Simulation summary

Ir3Si(001) on hexagonal BN(0001) was studied in r2SCAN+rVV10 with HSE06 band edges (remark: this method failed a lab check: a barrier's change between two metals on one substrate), where its electron barrier height equals 3.24 eV and its hole barrier height equals 2.28 eV.

Within r2SCAN, orthorhombic CaY5Pd6 in Immm is found to have a real part ε1 of the complex permittivity for 633 nm light of -8.0 and an ε″(633 nm) of 9.1.

cubic Cu3Al in Pm-3n was studied in r2SCAN, where its bulk elastic modulus equals 147 GPa.

AgCl(100)/Bi2Se3O10(110), lattice match 2 was studied in r2SCAN+rVV10, where its ideal work of separation equals 0.314 J/m2, its minimum distance across the interface d_min equals 2.38 angstrom and its dipole potential step across the interface equals 0.369 eV.

Within r2SCAN+U+rVV10, monoclinic CsNaMnCl4 in P21/m is found to have an electron effective mass m* of 0.58 mₑ.

Within r2SCAN, the Zr2PbC MAX phase(10-10) surface (top layer Pb (out of Zr2Pb), then 2 Zr (out of Zr2Pb) and 2 C) is found to have a shift of the outer Pb atoms toward the vacuum, relative to the slab midplane of 0.06 angstrom.

Within HSE06, Ta3W4Ru in Pmm2 (remark: doubtful: it includes the strain energy of another functional's geometry) is found to have a heat of formation of 0.1 eV/atom.

tetragonal Y2CoNi3Si4 in P-4m2 was studied in r2SCAN, where its shear modulus G equals 82.3 GPa, its E equals 208 GPa, its Poisson ratio (ν) equals 0.26, its density ρ equals 5.96 g cm⁻³, its bulk modulus (K) equals 147 GPa and its universal elastic anisotropy (AU) equals 0.31.

Al_Ti in tetragonal hafnium titanate in I41/a was studied in HSE06, where its (+1/-1) CTL above the VBM equals 0.95 eV and its (+1/-1) CTL below the CBM equals 4.02 eV.

rhombohedral Ba2CdTeO6 in R-3 was studied in r2SCAN, where its static dielectric constant equals 17.

orthorhombic Hf3BeN in Cmcm was studied in r2SCAN, where its volume per atom equals 15 A^3/atom.

Within r2SCAN, hexagonal rhodium monotelluride in P63/mmc is found to have a percentage lattice strain Δa/a at 1% volume dilatation of 0.34 and a % change in c per 1% change in cell volume of 0.31.

Within r2SCAN, the orthorhombic La2NiCuGe4(001) surface in Amm2 (top layer a half-occupied layer of Ge, then Ge and La and, on the other side, top layer a half-occupied layer of Ge, then La) is found to have a mean specific surface energy of 1.43 J/m2 and a tensile surface stress averaged over both faces and all in-plane directions of 0.4 N/m.

the triclinic CdBr2Cl3(011) surface in P-1 was studied in r2SCAN+rVV10, where its specific surface energy equals 0.2 J/m2.

Within r2SCAN, BaLaF6 in P-1 is found to have a bulk/shear modulus ratio of 2.81, a longitudinal sound velocity of 4.17 km/s, a vt of 2.05 km/s, a mean sound velocity vm of 2.30 km/s, a Debye temperature of 272 K and a κL,min of 0.73 W m-1 K-1.

monoclinic Y3LuAs2SbBi in Pm was studied in PBEsol, where its volume per atom equals 26 A^3/atom.

cubic cobalt triphosphide in Im-3 was studied in r2SCAN, where its bulk/shear modulus ratio equals 1.21, its longitudinal sound velocity equals 8.65 km/s, its vt equals 5.43 km/s, its mean sound velocity vm equals 5.98 km/s, its Debye temperature equals 735 K and its κL,min equals 1.9 W m-1 K-1.

Within r2SCAN with HSE06 band edges, C_P in ordered chalcopyrite zinc tin phosphide (in the growth that favours it most) is found to have an E_f(q = 0, EF = E_VBM) of 3.06 eV and an E_f(q = -1, EF = E_VBM) of 3.10 eV.

Within r2SCAN with HSE06's shift, amorphous gallium-arsenic-selenium (13 at.% Ga, 25 at.% As and 62 at.% Se) (remark: a learned potential made the glass) is found to have a refractive index (1550 nm) of 2.867.

Within PET-OMat-S (machine-learned potential), monoclinic Sr4CuAg3Zn2 in Cm (+2% biaxial strain in the (001) plane) is found to have a volume per atom of 28 A^3/atom.

Within HSE06, Sb_Te (site 3 of 4) in trigonal Nb2MoSe2Te4 in P3m1 (1 in 16) (remark: doubtful: the cells may differ in a second way, such as a distortion that only some of them made, so their differences needn't come from the stated change) is found to have a density of states N(E) averaged over approximately EF ± 0.4 eV of 0.447 states/eV per atom.

amorphous Ge15.4Ta15.4O69.2 was studied in r2SCAN (remark: a learned potential made the glass), where its low-frequency dielectric constant equals 11.511.

Within r2SCAN, tetragonal lutetium nickel borocarbide in I4/mmm is found to have a mean imaginary part of the interband dielectric function from 800 to 2500 nm of 18.

Within r2SCAN, the tetragonal CaMnSn(101) surface in P4/nmm (top layer Ca, then Mn) is found to have a shift of the outer Ca atoms toward the vacuum, relative to the slab midplane of -0.31 angstrom.

Within r2SCAN+rVV10, BaNb4O6(001)/CdSiAs2(101) (remark: this method failed a lab check: work of separation) is found to have an ideal work of separation of 0.60 J/m2.

Within r2SCAN with HSE06 band edges, V_Nb in trigonal barium zinc niobate in P-3m1 is found to have a (0/-1) CTL above the VBM of 1.82 eV, a (0/-1) CTL below the CBM of 2.53 eV, a (-1/-5) CTL above the VBM of 2.25 eV and a (-1/-5) CTL below the CBM of 2.10 eV.

Within r2SCAN, CaCu2GeSi in I4mm is found to have a shear modulus G of 53.9 GPa, an E of 136 GPa, a Poisson ratio (ν) of 0.26, a density ρ of 5.35 g cm⁻³, a bulk modulus (K) of 93.8 GPa and a universal elastic anisotropy (AU) of 0.24.

monoclinic BiCoF5 in C2/c was studied in r2SCAN+U, where its electron m* at 13° relative to [101] equals 35 mₑ and its effective electron mass in the b direction equals 42 mₑ.

Within r2SCAN, rhombohedral Zr3CrCo8 in R3m is found to have a plasma frequency of 2.42 eV, a root-mean-square Fermi velocity of 1.72 ×10⁵ m/s, an electrical resistivity times electron MFP of 16.8 ×10⁻¹⁶ Ω m², a ħω_p,min of 1.89 eV, a largest principal value of ωp of 2.65 eV and a ρλ product along the best axis of 15.0 ×10⁻¹⁶ Ω m².

Within HSE06, rhombohedral TaCo2Ni in R-3m is found to have a theoretical electronic band gap of 0.0 eV.

Within r2SCAN+SOC, electron transport in monoclinic Sb3O4F in P21/c is found to have a thermoelectric power (TEP) at room temperature with doping of 1e+18 per cubic centimetre of -589 μV K⁻¹, a thermoelectric power (TEP) at room temperature with doping of 1e+19 per cubic centimetre of -391 μV K⁻¹, a thermoelectric power (TEP) at room temperature with doping of 1e+20 per cubic centimetre of -197 μV K⁻¹ and a thermoelectric power (TEP) at room temperature with doping of 1e+21 per cubic centimetre of -51 μV K⁻¹.

the cubic Ti3Bi(110) surface in Pm-3n (top layer Bi, then Ti and, on the other side, top layer Ti, then Ti and Ti) was studied in r2SCAN, where its mean specific surface energy equals 1.44 J/m2 and its tensile surface stress averaged over both faces and all in-plane directions equals 2.3 N/m.